- Ta8NbWC10 (space group P2/m): PET-OMat-S (machine-learned potential) volume of the conventional unit cell 223.3 Å³, number of atoms in the cell 20
- IrAlCu2 (space group P4mm): PBEsol unit cell volume (Z = 1) 50.14 Å³, volume per atom 12.54 Å³
- WVS3Se (space group P3m1): SCAN+rVV10 unit-cell volume (6 atoms) 110.2 Å³
- Zr4N (space group Cmmm): PET-OMat-S (machine-learned potential) unit cell volume 194.7 Å³, number of atoms in the cell 10
- SnGe7C2 (space group I-4m2): PET-OMAD-S (machine-learned potential) unit-cell volume (20 atoms) 377.0 Å³
- In4AlGaP4Sb2 (space group P1): HSE06 unit cell volume 317.9 Å³, number of atoms in the cell 12
- Cu2HgGeSe3Te (space group Cm): r2SCAN cell volume V (Z = 2) 392.9 Å³
- Ti3GaO (space group Cmcm): PBEsol unit-cell volume 263.8 Å³, number of atoms in the cell 20
- calcite-type aluminium orthoborate: PET-OMat-S (machine-learned potential) cell volume (hexagonal axes, 30 atoms) 244.2 Å³, volume per atom 8.140 Å³
- Ca3BeN2O (space group P4/mmm): r2SCAN volume of the conventional unit cell 99.56 Å³, number of formula units Z 1
- W2SnP (space group P4mm): r2SCAN+rVV10 unit cell volume 65.43 Å³, number of atoms in the cell 4
- Y5Sn2Si2 (space group Cmce): r2SCAN conventional cell volume 938.5 Å³, number of atoms in the cell 36, volume per atom 26.07 Å³
- VCu (space group P4/mmm): WC cell volume V (Z = 1) 24.15 Å³
- HfSe2I2 (space group P-1): PET-OMat-S+D3(BJ) (machine-learned potential) unit cell volume 305.8 Å³, number of atoms in the cell 10
- Hg3TeO6 (space group Ia-3): r2SCAN unit cell volume 2506 Å³, number of atoms in the cell 160
- MgIn8 (space group I4/mmm): N12 unit cell volume (Z = 2) 449.6 Å³
- WRuIr2O8 (space group Pmmm): PBE volume of the unit cell (12 atoms) 133.0 Å³, volume per atom 11.08 Å³
- wurtzite beryllium selenide (space group P6_3mc): r2SCAN+D3(BJ) unit-cell volume 67.90 Å³, number of formula units Z 2
- MgMoB4 (space group P6/mmm): r2SCAN unit cell volume (Z = 1) 54.30 Å³
- Pt6MgAl (space group Fm-3m): mBEEF volume of the conventional unit cell (32 atoms) 457.5 Å³
- Fe2Ni3 (space group P4/mmm): r2SCAN volume of the conventional unit cell 220.6 Å³, number of formula units Z 4
- Na3MoO4Cl (space group P4/nmm): HSE06 conventional cell volume 302.2 Å³, number of formula units Z 2, volume per atom 16.79 Å³
- SrMgSi2 (space group Pnma): r2SCAN unit cell volume (Z = 8) 728.3 Å³
- β-cobalt(II) pyroarsenate: r2SCAN volume of the unit cell (22 atoms) 260.3 Å³, volume per atom 11.83 Å³